formula; symmetry; functional; remark; result
triclinic PbClI; P-1; r2SCAN+rVV10; -; "conventional cell volume 210.5 Å³; number of atoms in the cell 6; volume per atom 35.08 Å³"
monoclinic Zr4Al2SbP; Pm; MACE-MPA-0 (machine-learned potential); -; "cell volume V 155.2 Å³; number of formula units Z 1; volume per atom 19.40 Å³"
tetragonal Cu2MnSiSe4; I-42m; GGA-PBEsol; -; "cell volume 336.1 Å³; number of atoms in the cell 16; volume per atom 21.01 Å³"
rhombohedral TlPbTeBr; R3m; GGA-PBEsol; -; "unit cell volume (hexagonal axes) 414.8 Å³; number of formula units Z 3"
KGeP; R3m; r²SCAN; -; "unit cell volume (hexagonal axes) 227.0 Å³; number of formula units Z 3; volume per atom 25.22 Å³"
orthorhombic MgCu2Zn3 intermetallic; Cmcm; r²SCAN; -; "conventional cell volume 360.0 Å³; number of atoms in the cell 24"
tetragonal Ba2SrRuO6 (barium strontium ruthenium oxide); I4/m; HISS; not the ground state; "cell volume V 304.0 Å³; number of atoms in the cell 20"
WMo2Sb4AsTe2; I4/mmm; r2SCAN+rVV10; -; cell volume (40 atoms) 858.8 Å³
cubic NaVWO6 (sodium vanadium tungsten oxide); F-43m; r2SCAN+U; -; "unit-cell volume 423.7 Å³; number of atoms in the cell 36"
triclinic C14H14BrN; P-1; r2SCAN+rVV10; -; "unit cell volume 562.2 Å³; number of atoms in the cell 60"
orthorhombic Hf2Al5Ga intermetallic; C222; MACE-MPA-0 (machine-learned potential); -; conventional cell volume (16 atoms) 269.3 Å³
Nb2WCrN2; P4mm; r²SCAN; -; cell volume V (Z = 1) 70.66 Å³
tetragonal Si5C3; P-4m2; non-SCC DFTB (tight binding); -; cell volume V (Z = 1) 116.9 Å³
tetragonal lanthanum nitride; P4/nmm; vdW-DF3-opt2; -; unit-cell volume (4 atoms) 73.40 Å³
monoclinic Ca4LaYSe6 (calcium lanthanum yttrium selenide); C2/m; HSE; -; volume of the unit cell (Z = 2) 622.6 Å³
cubic AuGaSn intermetallic; F-43m; MS-B86bl; -; "volume of the conventional unit cell (Z = 4) 263.4 Å³; volume per atom 21.95 Å³"
orthorhombic CrTiO4 (chromium titanium oxide); Cmmm; r2SCAN+U; -; "unit cell volume (Z = 2) 120.7 Å³; volume per atom 10.06 Å³"
Ga3PAsSb; P3m1; PET-OMat-S (machine-learned potential); -; cell volume (Z = 1) 148.9 Å³
Be2Si2N3Sb; C2; PET-OMAD-S (machine-learned potential); -; cell volume V (Z = 2) 217.7 Å³
cubic TaMnIrTl intermetallic; F-43m; GGA-PBEsol; -; "volume of the conventional unit cell 249.5 Å³; number of atoms in the cell 16"
Zr2Be17; R-3m; r²SCAN; -; "conventional cell volume (hexagonal axes) 536.4 Å³; number of formula units Z 3"
tetragonal ZnBeGe2N4; I-4; MS2; -; "volume of the unit cell 163.4 Å³; number of atoms in the cell 16; volume per atom 10.21 Å³"
tetragonal NaTi2CSb; P4/mmm; rSCAN; -; volume of the unit cell (Z = 1) 81.81 Å³
PbO; P213; r²SCAN; -; "unit cell volume 157.8 Å³; number of formula units Z 4"
tetragonal LiSr2TcO6 (lithium strontium technetium oxide); I4/m; r²SCAN; -; "conventional cell volume 240.6 Å³; number of formula units Z 2; volume per atom 12.03 Å³"
cubic BaPtBi intermetallic; P213; GGA-PBE; -; volume of the conventional unit cell (12 atoms) 407.3 Å³
triclinic Sr2Sc2Si2PN5; P1; r2SCAN+SOC; -; volume of the unit cell (Z = 1) 183.7 Å³
monoclinic Au2AgSn intermetallic; Pm; GGA-PBEsol; -; "conventional cell volume 76.54 Å³; number of atoms in the cell 4; volume per atom 19.14 Å³"
trigonal TiPb2S3Se3; P3m1; rVV10; -; "volume of the conventional unit cell 221.4 Å³; number of formula units Z 1; volume per atom 24.60 Å³"
orthorhombic Sn2ZnF6 (tin zinc fluoride); Immm; PET-MAD-S 1.6 (machine-learned potential); -; "volume of the conventional unit cell (Z = 2) 275.5 Å³; volume per atom 15.31 Å³"
rhombohedral RaPdI6 (radium palladium iodide); R-3m; optB86b-vdW; -; "unit-cell volume (hexagonal axes) 908.9 Å³; number of atoms in the cell 24; volume per atom 37.87 Å³"
LuSmTe2; R-3m; GGA-PBEsol; -; "unit-cell volume (hexagonal axes, 12 atoms) 345.7 Å³; volume per atom 28.81 Å³"